Simulation summary

formula, space group, theory, net moment [μB per atom]
K2NaO8, "P-1, triclinic", r²SCAN, 0.45